Computed values

KInP2O7 (space group P21/c) / r2SCAN / E<sub>hull</sub>: 0.0 meV per atom / cohesive energy E<sub>c</sub>: 5.11 eV per atom / mass per unit volume: 3.45 g cm⁻³
Ga3AlN4 (space group Cm) / r2SCAN / E<sub>hull</sub>: 4 meV per atom / cohesive energy E<sub>c</sub>: 4.80 eV per atom / mass per unit volume: 5.45 g cm⁻³
orthorhombic Sb<sub>2</sub>Se<sub>3</sub> (space group Pnma, No. 62) / r2SCAN+rVV10 / E<sub>hull</sub>: 0.0 meV per atom / cohesive energy E<sub>c</sub>: 3.03 eV per atom / mass per unit volume: 5.74 g cm⁻³ / formation energy E<sub>f</sub> calculated with spin–orbit coupling (SOC): -0.281 eV per atom [lab value: cohesive energy = 2.82 eV per atom (heats of formation), density = 5.81 g/cm³ (orthorhombic), formation enthalpy = -127.7 kJ/mol (298 K)]
Rb2CdPH (space group P21/m) / r2SCAN+rVV10 / E<sub>hull</sub>: 36 meV per atom / cohesive energy E<sub>c</sub>: 2.13 eV per atom / mass per unit volume: 3.67 g cm⁻³
Ra2LaPaO6 (space group Fm-3m) / r2SCAN / E<sub>hull</sub>: 0.0 meV per atom / cohesive energy E<sub>c</sub>: 6.51 eV per atom / mass per unit volume: 8.09 g cm⁻³ / formation energy E<sub>f</sub> calculated with spin–orbit coupling (SOC): -3.488 eV per atom
francium cerium gold sulfide FrCeAuS<sub>3</sub> (space group Cmcm, No. 63) / r2SCAN+rVV10 / E<sub>hull</sub>: 0.0 meV per atom / mass per unit volume: 6.51 g cm⁻³ / formation energy E<sub>f</sub> calculated with spin–orbit coupling (SOC): -1.480 eV per atom
cobalt zirconium bromide CoZr<sub>6</sub>Br<sub>15</sub> (space group Im-3m, No. 229) / r2SCAN+rVV10 / E<sub>hull</sub>: 0.0 meV per atom / cohesive energy E<sub>c</sub>: 4.41 eV per atom / mass per unit volume: 4.94 g cm⁻³
potassium copper rhodium fluoride K<sub>2</sub>Cu<sub>3</sub>RhF<sub>12</sub> (space group P-1, No. 2) / r2SCAN+U / E<sub>hull</sub>: 15 meV per atom / mass per unit volume: 3.74 g cm⁻³
NiSnSbO<sub>6</sub> (space group C2/c, No. 15) / r2SCAN+U / E<sub>hull</sub>: 207 meV per atom / mass per unit volume: 6.34 g cm⁻³ / formation energy E<sub>f</sub> calculated with spin–orbit coupling (SOC): -1.390 eV per atom
barium lead zirconium oxide Ba<sub>4</sub>PbZr<sub>3</sub>O<sub>12</sub> (space group Im-3m, No. 229) / r2SCAN / E<sub>hull</sub>: 1 meV per atom / cohesive energy E<sub>c</sub>: 6.29 eV per atom / mass per unit volume: 6.74 g cm⁻³ / formation energy E<sub>f</sub> calculated with spin–orbit coupling (SOC): -3.167 eV per atom
Ba4AuO (space group I41/a) / r2SCAN / E<sub>hull</sub>: 99 meV per atom / cohesive energy E<sub>c</sub>: 3.51 eV per atom / mass per unit volume: 5.25 g cm⁻³ / formation energy E<sub>f</sub> calculated with spin–orbit coupling (SOC): -1.111 eV per atom
SrAlSiH (space group P3m1, No. 156) / r2SCAN / E<sub>hull</sub>: 0.0 meV per atom / cohesive energy E<sub>c</sub>: 3.62 eV per atom / mass per unit volume: 3.12 g cm⁻³